First-principles data

InNiY (P-62m, #189) by r²SCAN => net moment 0.00 μB/atom
Bi3AsS3 (P21/m) by HSE06 + SOC => undoped Seebeck coefficient (best conducting, 300 K) 37 μV/K, undoped Seebeck coefficient (best conducting, 600 K) 22 μV/K, undoped Seebeck coefficient (best conducting, 900 K) -4 μV/K, undoped Seebeck coefficient (second, 300 K) 27 μV/K, undoped Seebeck coefficient (second, 600 K) 42 μV/K, undoped Seebeck coefficient (second, 900 K) 33 μV/K
WIrCoCu (F-43m), at 6 GPa by HSE => density of states within about 0.2 eV of the Fermi level 0.416 states/eV per atom, spin polarisation near the Fermi level 70.64 %, largest spin moment on one atom 1.673 μB
glassy Si0.16C0.48N0.22H0.14 (density 2.307 g/cm³) by r2SCAN+rVV10 (remark: a learned potential made the glass) => pressure 2.1 GPa
C3H8NO5P (P2_1/c, #14) by r2SCAN+rVV10 => electron mass (along c) 4.7 m_e, electron mass (along b) 16 m_e
CsC2N5 (C2/c), electrons by HSE06 + SOC => Seebeck coefficient at 300 K (doping 1e+18 per cm³) -690 μV/K, Seebeck coefficient at 300 K (doping 1e+19 per cm³) -491 μV/K, Seebeck coefficient at 300 K (doping 1e+20 per cm³) -294 μV/K, Seebeck coefficient at 300 K (doping 1e+21 per cm³) -109 μV/K
GaPbNaF6 (P312, #149) by r2SCAN shifted to the HSE06 gap + SOC => refractive index at long wavelengths 1.56, electronic permittivity 2.43, refractive index at 589 nm 1.58, birefringence at long wavelengths 0.001, birefringence at 589 nm 0.002, Abbe number 42
Sc3MoO6 (R-3), (11-20) surface, ending in O over 2 Sc, from the bulk band edges by HSE => surface electron affinity 1.85 eV
Y2Co7 (R-3m) by r²SCAN => density 7.57 g/cm³, energy above competing phases 35 meV/atom, cohesive energy 4.68 eV/atom
NpPb2Cl8 (C2/m, #12) by r2SCAN+rVV10 => calculated least direct gap 1.67 eV, calculated band gap with spin-orbit coupling 1.41 eV
Cs2NaTiF6 (C2/m) by r2SCAN+U => electrons per atom (filled shells, Cs 5p) 5.9, band centre from the valence band top (filled shells, Cs 5p) -8.67 eV, electrons per atom (filled shells, Ti 3d) 2.0, band centre from the valence band top (filled shells, Ti 3d) -3.65 eV, electrons per atom (filled shells, F 2p) 5.7, band centre from the valence band top (filled shells, F 2p) -5.46 eV
Ag2Rh2La3Ge4 (Immm, #71) by r²SCAN => density of states within about 0.4 eV of the Fermi level 0.594 states/eV per atom
Y2SiSe (R-3m, #166) by r2SCAN-L => calculated band gap 0.00 eV
TaW (Fd-3m, #227), constrained to the WMo lattice by HSE => calculated band gap 0.00 eV
CsDy(C2O4)(SO4)·H2O (P21/c) by r²SCAN => energy of formation -1.90 eV/atom
SbTeBr (P3m1, #156) by r2SCAN+rVV10 => volume 33.1 Å³/atom